Calculated properties

Calculations on Sr5Si2N6 (space group C2/c) (temperature: 600 K) with r²SCAN yield an a-axis phonon thermal conductivity κ_ph of 1.2 W m-1 K-1, a κ_lat (b axis) of 1.0 W m-1 K-1 and a κ_lat (c axis) of 1.0 W m-1 K-1.